Calculated properties

r2SCAN+rVV10 gives Ca$_{2}$YTe$_{3}$ (P4/nmm) a unit-cell volume of 367.9 Å³ and a number of atoms in the cell of 12.

PBEsol predicts that TiIn$_{3}$C$_{3}$ (P6$_{3}$/mmc) has a unit-cell volume (14 atoms) of 210.0 Å³.

PBE predicts that Cu$_{2}$CdPbTe$_{4}$ (I-42m) has a unit-cell volume of 513.8 Å³ and a number of formula units Z of 2.

r2SCAN+U gives Cs$_{2}$NiGaO$_{4}$ (I-4) a unit-cell volume (Z = 2) of 283.7 Å³ and a volume per atom of 17.73 Å³.